1. TlIn₃S₃ (thallium indium sulfide) in Pnnm: r²SCAN volume of the unit cell (Z = 4) 740.6 Å³
2. CdPo in F-43m: HSE06+D3 volume of the unit cell (Z = 4) 290.8 Å³
3. BaAg₂Sn₂ intermetallic in I4/mmm: r²SCAN volume of the unit cell (Z = 2) 270.9 Å³
4. potassium tetrabromoplatinate (K₂PtBr₄) in P4/mmm: HSE06+D3 volume of the unit cell 221.1 Å³, number of atoms in the cell 7, volume per atom 31.58 Å³